First-principles data

We ran an optimally tuned hybrid with spin-orbit coupling on LiCdAlP2 [I212121] and found that its calculated band gap is 2.3 eV.

When monoclinic Co2(AsO4)Cl [P21/m] is calculated with r²SCAN+U, the ΔE_hull is 0.0 meV/atom and the density ρ is 4.30 g/cc.

When Sb4(AsN2)(N3)11 [P1] is calculated with r²SCAN+rVV10, the cell volume per atom is 15 A^3/atom.

We ran r²SCAN+rVV10 on monolayer GaTe on RhTe2 and found that its work per unit area to rigidly separate the interface is 0.285 J/m2, its interface distance d is 3.469 Å, its work function Φ of the contact is 5.188 eV and its sheet-induced vacuum level shift is -0.658 eV.

We ran r²SCAN on rhombohedral Hf4C2Te [R-3m] and found that its DOS at the Fermi level (SOC included) is 0.49 per eV per atom.

We ran r²SCAN on tetragonal Pt8Al [I4/mmm] and found that its density of states at the Fermi level is 0.96 per eV per atom.

When orthorhombic HfFeB3 [Cmcm] is calculated with r²SCAN, the DOS at the Fermi level (SOC included) is 0.20 per eV per atom and the SOC-corrected cohesive energy is 6.49 eV per atom.

We ran MACE-MPA-0 (machine-learned potential) on CuInGa4O8 [F-43m] and found that its formation energy is -1.7 eV per atom.

When tetragonal Y2Mn3FeGe4 [P-4m2] is calculated with r²SCAN, the d ln M/d ln V is 0.73 and the hydrostatic bulk modulus is 90.5 GPa.

We ran GGA-PBEsol on a Na substitutional in face-centered cubic gold (1/27 substitution) and found that its substitutional energy is -0.6 eV.

We ran r²SCAN on tetragonal La2Pt4AgSi3 [P-4m2] (remark: metallic, and in good metals electrons carry most of the heat) and found that its B/G is 4.56, its longitudinal acoustic velocity is 4.13 km/s, its transverse wave speed cT is 1.70 km/s, its Debye-averaged speed of sound is 1.93 km/s, its Debye characteristic temperature is 215 K and its lower limit of lattice thermal conductivity is 0.59 W m⁻¹ K⁻¹.

When tetragonal tantalum arsenide (TaAs) [I41md] (temperature: 600 K) is calculated with r²SCAN, the ω at 50% κph accumulation is 72 cm-1 and the ω at 90% κph accumulation is 133 cm-1.

We ran r²SCAN on tetragonal AgBGeS4 [I-4] and found that its average electron effective mass is 0.44 m₀.

When tetragonal ZnIn2SnN4 [I-4] (strained +4.5% in shear between [100] and [001]) is calculated with PET-OMat-S+D3(BJ) (machine-learned potential) (remark: without LO-TO splitting), the maximum zone-center phonon frequency (no LO-TO splitting) is 602 cm-1.

When MgPb5Se6 [R32] is calculated with r²SCAN, the average electron effective mass is 0.66 m₀.

When trigonal RbGeO6I [P312] is calculated with r²SCAN, the lowest q = 0 optical phonon frequency ν_opt (minus sign if imaginary) is 71.39 cm-1, the one-third of the trace of the high-frequency dielectric tensor is 2.866, the zero-frequency electronic refractive index (directional average) is 1.693 and the birefringence (ne − no) is -0.226.